CrScN<sub>2</sub> (R-3m)
functional: DFT-PBE
unit cell volume (hexagonal axes): 119.4 Å³
number of atoms in the cell: 12

hcp Ru (P63/mmc)
functional: MS2
unit cell volume (2 atoms): 26.92 Å³

zinc silicate (Zn<sub>2</sub>SiO<sub>4</sub>) (I-42d)
functional: AM05
volume of the unit cell: 315.9 Å³
number of formula units Z: 4
volume per atom: 11.28 Å³

Mg<sub>3</sub>BiBr<sub>3</sub> (Pm-3m)
functional: r2SCAN+rVV10
unit cell volume (Z = 1): 185.2 Å³
volume per atom: 26.46 Å³

Sr4Ru2CoNiSi4 (C2)
functional: DFT-r2SCAN
cell volume V: 582.0 Å³
number of formula units Z: 2

MgCdSSe (Pmm2)
functional: DFT-PBEsol
unit cell volume: 202.5 Å³
number of formula units Z: 2

ZrCa<sub>2</sub>O<sub>4</sub> (Pbam)
functional: DFT-r2SCAN
unit-cell volume (14 atoms): 185.2 Å³

AlVO4 (F-43m)
functional: r2SCAN-L
unit-cell volume (24 atoms): 505.1 Å³

Hg5Cu3 (P4/mmm)
functional: GAM
remark: doubtful: it relaxed to a cell whose proportions differ from the given one's by over 8%
unit-cell volume (8 atoms): 162.9 Å³

NpSbSe (P4/nmm)
functional: DFT-HSE06
conventional cell volume: 157.3 Å³
number of formula units Z: 2

CdRb<sub>2</sub>GeTe<sub>4</sub> (I-42m)
functional: TPSSh
cell volume V: 573.0 Å³
number of atoms in the cell: 16

Ti<sub>3</sub>Ta<sub>2</sub>C<sub>2</sub>N<sub>3</sub> (P3m1)
functional: DFT-r2SCAN
volume of the conventional unit cell: 105.5 Å³
number of formula units Z: 1
volume per atom: 10.55 Å³

LiSr2Ge3 (Pnnm)
functional: DFT-r2SCAN
unit cell volume: 607.4 Å³
number of formula units Z: 4

Ge<sub>3</sub>Te<sub>4</sub> (R-3m)
functional: r2SCAN+rVV10
cell volume V (hexagonal axes, Z = 3): 571.2 Å³

lead chloride (PbCl<sub>2</sub>) (P2<sub>1</sub>/m)
functional: AM05
cell volume V: 176.9 Å³
number of atoms in the cell: 6
volume per atom: 29.49 Å³

Pd<sub>2</sub>CoFe (Cmmm)
functional: PET-OMat-S (machine-learned potential)
conventional cell volume: 108.5 Å³
number of formula units Z: 2

AgLi<sub>2</sub>PSe<sub>4</sub> (I-42m)
functional: DFT-HSE06
cell volume V: 373.3 Å³
number of formula units Z: 2
volume per atom: 23.33 Å³

Al<sub>3</sub>ZnAg<sub>12</sub> (P4/mmm)
functional: DFT-r2SCAN
volume of the unit cell (16 atoms): 265.8 Å³
volume per atom: 16.61 Å³

silver aluminate (AgAlO<sub>2</sub>) (C2/m)
functional: r2SCAN+D4
unit cell volume (8 atoms): 82.53 Å³

Nb<sub>2</sub>TaTi<sub>3</sub>GeSi<sub>2</sub> (Cm)
functional: PET-OMAD-S (machine-learned potential)
conventional cell volume: 565.8 Å³
number of formula units Z: 4
volume per atom: 15.72 Å³

wurtzite zinc oxide
functional: DFT-r2SCAN
volume of the conventional unit cell (Z = 2): 47.40 Å³
volume per atom: 11.85 Å³

Sn<sub>2</sub>CuAu (Imm2)
functional: DFT-PBEsol
volume of the conventional unit cell (16 atoms): 327.2 Å³

VTa<sub>5</sub>N<sub>3</sub> (Cm)
functional: DFT-r2SCAN
unit cell volume: 232.1 Å³
number of formula units Z: 2
volume per atom: 12.89 Å³

PtPdGeSi (Pm)
functional: SevenNet-0 (machine-learned potential)
conventional cell volume (8 atoms): 128.0 Å³

SnTiSrBaO<sub>6</sub> (I-4)
functional: rigid-ion Morse (force field)
remark: doubtful
unit cell volume: 261.6 Å³
number of atoms in the cell: 20

LuLaCs<sub>2</sub>S<sub>4</sub> (P-3m1)
functional: DFT-PBEsol
unit cell volume (8 atoms): 232.4 Å³
volume per atom: 29.05 Å³

NaCl-type erbium phosphide
functional: DFT-r2SCAN
unit cell volume (8 atoms): 175.9 Å³

Sr2PtTeO6 (C2/m)
functional: DFT-PBEsol
volume of the unit cell (20 atoms): 275.4 Å³

CuAgSbO<sub>4</sub> (Imma)
functional: DFT-r2SCAN
volume of the unit cell: 358.7 Å³
number of formula units Z: 4

Zr<sub>2</sub>HfC<sub>2</sub>N (P3m1)
functional: DFT-PBEsol
unit cell volume: 73.81 Å³
number of formula units Z: 1

Ni<sub>5</sub>La<sub>2</sub>B<sub>4</sub> (C2/m)
functional: DFT-PBE
cell volume V (22 atoms): 284.0 Å³

InNiRhLi (F-43m)
functional: DFT-r2SCAN
unit cell volume: 224.1 Å³
number of atoms in the cell: 16